Ga3AlO6 (Cm), uniaxial [001] strain of +2%; GGA-PBEsol; largest Ga–ligand distance in the first coordination shell 2.075 Å; mean ε_trans -0.685 %